DFT results

Eu2FeH6 (Fm-3m) by r2SCAN meta-GGA -> modulus of rigidity 36.2 GPa, Young modulus 90.3 GPa, Poisson ratio (ν) 0.25, D_calc 6.34 g/cm³, bulk modulus of elasticity 59.8 GPa, universal anisotropy factor A_U 0.14
Ag2BeS4Sn (I-4, No. 82) by r2SCAN meta-GGA -> modulus of rigidity 20.1 GPa, Young modulus 54.7 GPa, Poisson ratio (ν) 0.36, D_calc 4.62 g/cm³, bulk modulus of elasticity 65.9 GPa, universal anisotropy factor A_U 0.67
Ta2Ru5AlB2 (P4/mbm) by r2SCAN meta-GGA -> modulus of rigidity 161 GPa, Young modulus 407 GPa, Poisson ratio (ν) 0.26, D_calc 12 g/cm³, bulk modulus of elasticity 286 GPa, universal anisotropy factor A_U 0.02
Co2Rh (Pnma, No. 62) by r2SCAN meta-GGA -> modulus of rigidity 71 GPa, Young modulus 193 GPa
UO2(H2AsO4)2·H2O (C2/c, No. 15) by r2SCAN+rVV10 -> modulus of rigidity 18.7 GPa, Young modulus 47.7 GPa, Poisson ratio (ν) 0.28, D_calc 4.53 g/cm³, bulk modulus of elasticity 35.0 GPa, universal anisotropy factor A_U 1.4
N2TiZr (P4/mmm, No. 123) by r2SCAN meta-GGA -> modulus of rigidity 172 GPa, Young modulus 427 GPa, Poisson ratio (ν) 0.24, D_calc 6.35 g/cm³, bulk modulus of elasticity 272 GPa, universal anisotropy factor A_U 0.23
TbSb (Fm-3m) by r2SCAN+rVV10 -> modulus of rigidity 42.0 GPa, Young modulus 104 GPa, Poisson ratio (ν) 0.24, D_calc 7.88 g/cm³, bulk modulus of elasticity 67.0 GPa, universal anisotropy factor A_U 1.3
In2IF2 (I4/mmm) by r2SCAN+rVV10 -> modulus of rigidity 13.8 GPa, Young modulus 37.3 GPa